DFT results

compound, symmetry, method, remark, total spin moment per formula unit [μB]
SrNi₅Sn₃, Cmcm, r²SCAN, -, 0.00
Ti₃GeO₈, P2/m, r²SCAN, -, 0.00
ScRh₃₆Sn₂₃, R3, r²SCAN, -, 0.00
RbCoPBr, Cc, PBEsol, another spin order may be lower, 2.0